Simulation summary

Compound & Symmetry & Case & Method & Remark & Result \\
\hline
ScTiTaO$_6$ & P4$_2$nm, No. 102 & hole carriers & r2SCAN+SOC & - & maximum power factor per unit relaxation time (PF/τ) at 300 K 6.1 ×10¹⁰ W/(m K² s); maximum power factor per unit relaxation time (PF/τ) at 600 K 16 ×10¹⁰ W/(m K² s); maximum power factor per unit relaxation time (PF/τ) at 900 K 27 ×10¹⁰ W/(m K² s) \\
Na$_2$S$_2$O$_8$ & P-1, No. 2 & conduction-band electrons & HSE06+SOC & The electrons are so heavy that they may hop rather than move in bands, which the calculation assumes & maximum power factor per unit relaxation time (PF/τ) at 300 K 7.5 ×10¹⁰ W/(m K² s); maximum power factor per unit relaxation time (PF/τ) at 600 K 6.0 ×10¹⁰ W/(m K² s); maximum power factor per unit relaxation time (PF/τ) at 900 K 4.4 ×10¹⁰ W/(m K² s) \\
CuAlSnS$_4$ & Imma, No. 74 & conduction-band electrons & r2SCAN+SOC & The undoped crystal's own electrons and holes change the coefficient by 10 μV/K or more up to 10¹⁹ per cm³ at 900 K, and the second set's often at heavier doping and lower temperature too. Those values hang on the gap, and on giving electrons and holes the same relaxation time. r2SCAN usually makes a gap too narrow. HSE06 gives these bands a gap of 1.46 eV & maximum power factor per unit relaxation time (PF/τ) at 300 K 7.5 ×10¹⁰ W/(m K² s); maximum power factor per unit relaxation time (PF/τ) at 600 K 20 ×10¹⁰ W/(m K² s); maximum power factor per unit relaxation time (PF/τ) at 900 K 34 ×10¹⁰ W/(m K² s) \\
stannite-type Cu$_2$CdSnSe$_4$ & - & conduction-band electrons & r2SCAN+SOC & The undoped crystal's own electrons and holes change the coefficient by 10 μV/K or more up to 10¹⁸ per cm³ at 300 K, up to 10¹⁹ at 600 K and up to 10¹⁹ at 900 K, and the second set's often at heavier doping and lower temperature too. Those values hang on the gap, and on giving electrons and holes the same relaxation time. r2SCAN can close a real gap & maximum power factor per unit relaxation time (PF/τ) at 300 K 1.8 ×10¹⁰ W/(m K² s); maximum power factor per unit relaxation time (PF/τ) at 600 K 7.2 ×10¹⁰ W/(m K² s); maximum power factor per unit relaxation time (PF/τ) at 900 K 15 ×10¹⁰ W/(m K² s) \\
matlockite (PbClF) & P4/nmm & electrons & HSE06+SOC & - & max. power factor/τ (Seebeck magnitude ≥ 100 μV/K, T = 300 K) 3.0 ×10¹⁰ W/(m K² s) \\
orthorhombic Ru$_2$Si$_3$ & - & conduction-band electrons & HSE06+SOC & - & maximum power factor per unit relaxation time (PF/τ) at 300 K 8.7 ×10¹⁰ W/(m K² s); maximum power factor per unit relaxation time (PF/τ) at 600 K 20 ×10¹⁰ W/(m K² s); maximum power factor per unit relaxation time (PF/τ) at 900 K 28 ×10¹⁰ W/(m K² s) \\
AgHgSBr & Pmma, No. 51 & conduction-band electrons & r2SCAN+SOC & - & maximum power factor per unit relaxation time (PF/τ) at 300 K 2.4 ×10¹⁰ W/(m K² s); maximum power factor per unit relaxation time (PF/τ) at 600 K 6.7 ×10¹⁰ W/(m K² s); maximum power factor per unit relaxation time (PF/τ) at 900 K 12 ×10¹⁰ W/(m K² s) \\
rock-salt BaTe & Fm-3m & electrons & r2SCAN+SOC & - & maximum power factor per unit relaxation time (PF/τ) at 300 K 10 ×10¹⁰ W/(m K² s); maximum power factor per unit relaxation time (PF/τ) at 600 K 29 ×10¹⁰ W/(m K² s); maximum power factor per unit relaxation time (PF/τ) at 900 K 51 ×10¹⁰ W/(m K² s) \\
Nb$_2$PdSe$_2$S$_4$ & C2/m, No. 12 & conduction-band electrons & r2SCAN+SOC & The undoped crystal's own electrons and holes change the coefficient by 10 μV/K or more up to 10²¹ per cm³ at 300 K, up to 10²¹ at 600 K and up to 10²¹ at 900 K, and the second set's often at heavier doping and lower temperature too. Those values hang on the overlap, and on giving electrons and holes the same relaxation time. r2SCAN can close a real gap & maximum power factor per unit relaxation time (PF/τ) at 300 K 0.36 ×10¹⁰ W/(m K² s); maximum power factor per unit relaxation time (PF/τ) at 600 K 1.5 ×10¹⁰ W/(m K² s); maximum power factor per unit relaxation time (PF/τ) at 900 K 2.3 ×10¹⁰ W/(m K² s) \\
AgBiSnS$_3$ & P2$_1$/m, No. 11 & conduction-band electrons & HSE06+SOC & - & max. power factor/τ (Seebeck magnitude ≥ 100 μV/K, T = 300 K) 11 ×10¹⁰ W/(m K² s) \\
La2MoO6 & I-42m & holes & HSE06+SOC & - & maximum power factor per unit relaxation time (PF/τ) at 300 K 31 ×10¹⁰ W/(m K² s); maximum power factor per unit relaxation time (PF/τ) at 600 K 43 ×10¹⁰ W/(m K² s); maximum power factor per unit relaxation time (PF/τ) at 900 K 45 ×10¹⁰ W/(m K² s) \\
CuSi$_2$P$_3$ & Cc, No. 9 & conduction-band electrons & r2SCAN+SOC & The undoped crystal's own electrons and holes change the coefficient by 10 μV/K or more up to 10¹⁸ per cm³ at 600 K and up to 10¹⁹ at 900 K, and the second set's often at heavier doping and lower temperature too. Those values hang on the gap, and on giving electrons and holes the same relaxation time. r2SCAN usually makes a gap too narrow. HSE06 gives these bands a gap of 0.98 eV & maximum power factor per unit relaxation time (PF/τ) at 300 K 14 ×10¹⁰ W/(m K² s); maximum power factor per unit relaxation time (PF/τ) at 600 K 38 ×10¹⁰ W/(m K² s); maximum power factor per unit relaxation time (PF/τ) at 900 K 65 ×10¹⁰ W/(m K² s) \\
Ga$_8$As$_7$P & F-43m, No. 216 & hole carriers & HSE06+SOC & - & maximum power factor per unit relaxation time (PF/τ) at 300 K 8.5 ×10¹⁰ W/(m K² s); maximum power factor per unit relaxation time (PF/τ) at 600 K 31 ×10¹⁰ W/(m K² s); maximum power factor per unit relaxation time (PF/τ) at 900 K 57 ×10¹⁰ W/(m K² s) \\
Cd2Ge2As3P & C2 & electrons & r2SCAN+SOC & The undoped crystal's own electrons and holes change the coefficient by 10 μV/K or more up to 10¹⁸ per cm³ at 900 K, and the second set's often at heavier doping and lower temperature too. Those values hang on the gap, and on giving electrons and holes the same relaxation time. r2SCAN usually makes a gap too narrow. HSE06 gives these bands a gap of 0.83 eV & maximum power factor per unit relaxation time (PF/τ) at 300 K 0.78 ×10¹⁰ W/(m K² s); maximum power factor per unit relaxation time (PF/τ) at 600 K 2.6 ×10¹⁰ W/(m K² s); maximum power factor per unit relaxation time (PF/τ) at 900 K 12 ×10¹⁰ W/(m K² s) \\
TeSe & P1 & holes & r2SCAN+SOC & The undoped crystal's own electrons and holes change the coefficient by 10 μV/K or more up to 10¹⁸ per cm³ at 600 K and up to 10¹⁹ at 900 K, and the second set's often at heavier doping and lower temperature too. Those values hang on the gap, and on giving electrons and holes the same relaxation time. r2SCAN usually makes a gap too narrow. HSE06 gives these bands a gap of 0.86 eV & max. power factor/τ (Seebeck magnitude ≥ 100 μV/K, T = 300 K) 27 ×10¹⁰ W/(m K² s) \\
YbCdSn & P-62m & electrons & r2SCAN+SOC & The undoped crystal's own electrons and holes change the coefficient by 10 μV/K or more up to 10²⁰ per cm³ at 300 K, up to 10²¹ at 600 K and up to 10²¹ at 900 K, and the second set's often at heavier doping and lower temperature too. Those values hang on the overlap, and on giving electrons and holes the same relaxation time. r2SCAN can close a real gap & maximum power factor per unit relaxation time (PF/τ) at 300 K 58 ×10¹⁰ W/(m K² s); maximum power factor per unit relaxation time (PF/τ) at 600 K 96 ×10¹⁰ W/(m K² s); maximum power factor per unit relaxation time (PF/τ) at 900 K 97 ×10¹⁰ W/(m K² s) \\
CaCl$_2$·2H$_2$O & Pbcn, No. 60 & conduction-band electrons & HSE06+SOC & - & maximum power factor per unit relaxation time (PF/τ) at 300 K 2.8 ×10¹⁰ W/(m K² s); maximum power factor per unit relaxation time (PF/τ) at 600 K 7.8 ×10¹⁰ W/(m K² s); maximum power factor per unit relaxation time (PF/τ) at 900 K 14 ×10¹⁰ W/(m K² s) \\
Mg(IO3)2 & P21 & electrons & r2SCAN+SOC & - & maximum power factor per unit relaxation time (PF/τ) at 300 K 12 ×10¹⁰ W/(m K² s); maximum power factor per unit relaxation time (PF/τ) at 600 K 22 ×10¹⁰ W/(m K² s); maximum power factor per unit relaxation time (PF/τ) at 900 K 28 ×10¹⁰ W/(m K² s) \\
TaRhSn & F-43m & holes & r2SCAN+SOC & The undoped crystal's own electrons and holes change the coefficient by 10 μV/K or more up to 10¹⁸ per cm³ at 900 K, and the second set's often at heavier doping and lower temperature too. Those values hang on the gap, and on giving electrons and holes the same relaxation time. HSE06 gives these bands a gap of 1.45 eV & maximum power factor per unit relaxation time (PF/τ) at 300 K 41 ×10¹⁰ W/(m K² s); maximum power factor per unit relaxation time (PF/τ) at 600 K 110 ×10¹⁰ W/(m K² s); maximum power factor per unit relaxation time (PF/τ) at 900 K 140 ×10¹⁰ W/(m K² s) \\
β-MgAgSb & - & conduction-band electrons & HSE06+SOC & - & maximum power factor per unit relaxation time (PF/τ) at 300 K 0.24 ×10¹⁰ W/(m K² s); maximum power factor per unit relaxation time (PF/τ) at 600 K 1.8 ×10¹⁰ W/(m K² s); maximum power factor per unit relaxation time (PF/τ) at 900 K 4.5 ×10¹⁰ W/(m K² s) \\
LiSi$_2$B & P4$_2$/nmc, No. 137 & conduction-band electrons & r2SCAN+SOC & - & maximum power factor per unit relaxation time (PF/τ) at 300 K 41 ×10¹⁰ W/(m K² s); maximum power factor per unit relaxation time (PF/τ) at 600 K 86 ×10¹⁰ W/(m K² s); maximum power factor per unit relaxation time (PF/τ) at 900 K 110 ×10¹⁰ W/(m K² s) \\
BaBi$_2$O$_5$ & Cmcm, No. 63 & conduction-band electrons & HSE06+SOC & - & maximum power factor per unit relaxation time (PF/τ) at 300 K 6.8 ×10¹⁰ W/(m K² s); maximum power factor per unit relaxation time (PF/τ) at 600 K 14 ×10¹⁰ W/(m K² s); maximum power factor per unit relaxation time (PF/τ) at 900 K 16 ×10¹⁰ W/(m K² s) \\
Pb$_2$ZrTiO$_6$ & R3m, No. 160 & conduction-band electrons & r2SCAN+SOC & - & maximum power factor per unit relaxation time (PF/τ) at 300 K 20 ×10¹⁰ W/(m K² s); maximum power factor per unit relaxation time (PF/τ) at 600 K 44 ×10¹⁰ W/(m K² s); maximum power factor per unit relaxation time (PF/τ) at 900 K 55 ×10¹⁰ W/(m K² s) \\
Sr$_2$Si$_5$N$_8$ & Pmn2$_1$, No. 31 & hole carriers & r2SCAN+SOC & - & maximum power factor per unit relaxation time (PF/τ) at 300 K 10 ×10¹⁰ W/(m K² s); maximum power factor per unit relaxation time (PF/τ) at 600 K 22 ×10¹⁰ W/(m K² s); maximum power factor per unit relaxation time (PF/τ) at 900 K 29 ×10¹⁰ W/(m K² s) \\